Within r2SCAN+U, gallia (space group Immm, no. 71) is found to have a total spin moment per formula unit of 0.00 μB.

AcO (space group Fm-3m, no. 225) was studied in DFT-r2SCAN, where its total spin moment per formula unit equals 0.00 μB.

Within LDA+U+SOC, GdMgAsO (space group P4/nmm, no. 129) (remark: another spin order may be lower) is found to have a total spin moment per formula unit of 6.95 μB.

Within r2SCAN+rVV10, C12H16Cl2MnN2O3 (space group P-1) is found to have a total spin moment per formula unit of 0.00 μB.

Ba3GeCl2 (space group C2/m, no. 12) was studied in r2SCANh, where its total spin moment per formula unit equals 0.00 μB.

ScHfSb (space group I4/mmm, no. 139) was studied in r2SCAN+rVV10, where its total spin moment per formula unit equals 0.00 μB.

Ca(H2PO4)2·H2O (space group P-1, no. 2) was studied in HSE06+D3, where its total spin moment per formula unit equals 0.00 μB.

Hg2PbSn (space group P4/mmm, no. 123) was studied in DFT-r2SCAN, where its total spin moment per formula unit equals 0.00 μB.

CaMnBi2 (space group P4/nmm, no. 129) was studied in DFT (LDA) (remark: not the ground state), where its total spin moment per formula unit equals 4.08 μB.

NaHgIn3Sb4 (space group P-43m) was studied in r2SCAN+rVV10, where its total spin moment per formula unit equals 0.00 μB.

Within DFT-PBEsol, CoNi2Zn (space group R-3m, no. 166) (remark: another spin order may be lower) is found to have a total spin moment per formula unit of 2.30 μB.

Ta10NiGa7 (space group P-31m, no. 162) was studied in DFT-PBE, where its total spin moment per formula unit equals 0.00 μB.

rock-salt GeS (space group Fm-3m) was studied in r2SCAN+D4, where its total spin moment per formula unit equals 0.00 μB.

LuSc(BO3)2 (space group P-31c, no. 163) was studied in DFT-PBE, where its total spin moment per formula unit equals 0.00 μB.

Within DFT-PBEsol, Mn5In2Al (space group I4/mmm) (remark: another spin order may be lower) is found to have a total spin moment per formula unit of 9.93 μB.

Within DFT (LDA), Li2RuBr6 (space group R-3, no. 148) (remark: another spin order may be lower) is found to have a total spin moment per formula unit of 2.00 μB.

Within DFT-PBEsol, ScHf4TaGe4 (space group P4/m, no. 83) is found to have a total spin moment per formula unit of 0.00 μB.

SrCa2MgTe4 (space group R-3m, no. 166) was studied in DFT-r2SCAN, where its total spin moment per formula unit equals 0.00 μB.

Ca3Cu8Sn4 (space group P6_3mc, no. 186) was studied in DFT-r2SCAN, where its total spin moment per formula unit equals 0.00 μB.

Within DFT-PBE, iron thioindate (space group Fd-3m, no. 227) (remark: other calculations of this phase find no net moment) is found to have a total spin moment per formula unit of 4.00 μB.

Rh2CuSn2 (space group Pmma, no. 51) was studied in r2SCAN+rVV10, where its total spin moment per formula unit equals 0.00 μB.

Within DFT-r2SCAN, MnRhSi (space group P-62m, no. 189) is found to have a total spin moment per formula unit of 3.98 μB.

Within rVV10, beta-MnS (space group F-43m) (remark: in its own antiferromagnetic order) is found to have a total spin moment per formula unit of 0.00 μB.

Nb2V4O9 (space group P3_1, no. 144) was studied in DFT-r2SCAN, where its total spin moment per formula unit equals 0.00 μB.